compound & symmetry & case & theory & result & experimental value \\
\hline
RuO$_{2}$(110) [P4$_{2}$/mnm] grown on Cu(111) [Fm$\bar{3}$m], coincidence cell 3 & - & - & r2SCAN+rVV10 & work of separation (WoS) 1.97 J/m²; minimum interfacial distance 1.87 Å; ΔΦ (film relative to the substrate) 0.589 eV & - \\
AgScSe$_{2}$(10$\bar{1}$0) [P$\bar{3}$m1] grown on Si(111) [Fd$\bar{3}$m] & - & - & r2SCAN+rVV10 & work of separation (WoS) 2.11 J/m²; minimum interfacial distance 2.34 Å; interface dipole potential step ΔV -0.0263 eV & - \\
Pd & Fm-3m & - & PBEsol & electronic DOS in a window of about ±0.2 eV centered on the Fermi energy 2.225 states/eV per atom; average electron speed at the Fermi level 2.977 10⁵ m/s & - \\
BiSb$_{2}$Sc$_{3}$ & C2/c & - & r2SCAN+rVV10 & volume-normalised absorption cross-section of a small spherical particle in water over 400–700 nm 12 μm²/μm³; volume-normalised absorption cross-section of a small spherical particle in water over 700–1350 nm 4.2 μm²/μm³ & - \\
Ga$_{2}$Sb$_{4}$Sr$_{3}$ & C2/c & - & r2SCAN+rVV10 & √⟨u_a²⟩ of Sr at 298 K 0.119 Å; u$_{rms}$(Sr) along b at 298 K 0.110 Å; u$_{rms}$ of Sr along c at 298 K 0.141 Å; √⟨u_a²⟩ of Ga at 298 K 0.113 Å; u$_{rms}$(Ga) along b at 298 K 0.109 Å; u$_{rms}$ of Ga along c at 298 K 0.115 Å & - \\
C$_{11}$H$_{9}$FN$_{2}$O$_{2}$ & P$\bar{1}$ & - & r2SCAN+rVV10 & bulk-to-shear modulus ratio 2.17; longitudinal speed of sound 4.03 km s⁻¹; shear wave velocity 2.15 km s⁻¹; Debye sound velocity v$_{D}$ 2.40 km s⁻¹; Debye characteristic temperature 341 K; glass limit of κ$_{lat}$ 1.0 W/(m·K) & - \\
NiTaTi & Fmmm & - & r²SCAN & unscreened free-carrier plasma energy ħω_p 3.44 eV; minimum unscreened plasma energy over polarizations 3.28 eV; lowest plasmon energy ħω_pl 10.12 eV; LSPR quality factor −ε′/ε″ (λ = 633 nm) 0.27; fraction of incident sunlight absorbed by an opaque specimen 36 %; T$_{vis}$ of a 10 nm film 19 % & - \\
AsLi$_{3}$ & P6$_{3}$/mmc & T/K = 300 & r²SCAN & grain-interior phonon thermal conductivity parallel to a at 100 nm grain size 2.8 W/(m·K); intragranular κ$_{lat}$ along the b axis (grain size 100 nm) 2.8 W/(m·K); phonon thermal conductivity in the c direction inside one 100 nm grain 2.6 W/(m·K) & - \\
AlGaY & Pnma & - & r²SCAN & stiffness matrix element C$_{11}$ 156 GPa; stiffness matrix element C$_{12}$ 45.9 GPa; stiffness matrix element C$_{13}$ 43.8 GPa; stiffness matrix element C$_{22}$ 146 GPa; stiffness matrix element C$_{23}$ 67.8 GPa; stiffness matrix element C$_{33}$ 123 GPa & - \\
pyrite-type OsS$_{2}$ & Pa$\bar{3}$ & - & r²SCAN & calculated density 9.42 g/cm3; cohesion energy 5.17 eV atom⁻¹ & density = 9.47 g/cm³ (cubic), cohesive energy = 5.19 eV per atom \\
Bi$_{2}$O$_{6}$S & C2/c & interstitial O ($\mathrm{O_{i}}$), growth conditions most conducive to defect formation & r2SCAN with HSE06 band edges & charge-state +1 formation energy (E$_{F}$ at the VB maximum) 1.93 eV; charge-state 0 formation energy (E$_{F}$ at the VB maximum) 2.51 eV; charge-state -1 formation energy (E$_{F}$ at the VB maximum) 4.44 eV; charge-state -2 formation energy (E$_{F}$ at the VB maximum) 6.06 eV & - \\
Cr$_{2}$MnSe$_{6}$Si & R3 & ε$_{biax}$ = +2% in the (0001) plane & HSE06 & atomic volume 21.0 Å³/atom & - \\
Ag$_{2}$Pd$_{9}$Pt & P4/mmm & - & r²SCAN & magnitude of the spin contribution to the palladium magnetic moment in the presence of SOC 0.28 μ_B; magnitude of the spin contribution to the platinum magnetic moment in the presence of SOC 0.39 μ_B; total spin mag. moment incl. SO coupling 2.81 μB per formula unit & - \\
(211) AlTi$_{2}$Zn$_{2}$ surface & P4/m & - & r²SCAN & work function φ 4.30 eV & - \\
BiPtInO6 & P42nm & - & r²SCAN & Fermi-level DOS projected onto Bi 6s orbitals (per eV per Bi atom) 0.002; Fermi-level DOS projected onto Bi 6p orbitals (per eV per Bi atom) 0.00; Fermi-level DOS projected onto Pt 5d orbitals (per eV per Pt atom) 0.12; Fermi-level DOS projected onto In 5s orbitals (per eV per In atom) 0.00; Fermi-level DOS projected onto In 5p orbitals (per eV per In atom) 0.001; Fermi-level DOS projected onto O 2p orbitals (per eV per O atom) 0.038 & - \\
Y3IrPdAgIn3 & P3 & neutral Ir interstitial, 27-atom cell, from the pure elements & PBEsol & E$_{f}$ 1.46 eV & - \\